Crystal & Space group & Theory & Result \\
\hline
CaMgMnBi2 & P-3m1 & HSE06 & theoretical Eg^dir 1.01 eV; crystal density 6.04 g/cm^3 \\
BeFeF4 & I41/amd & r²SCAN & theoretical Eg^dir 1.33 eV \\
K2CuAlC6 & Imma & HSE06 & theoretical Eg^dir 4.01 eV \\
RuPS & P21/c & HSE06 & theoretical Eg^dir 2.33 eV \\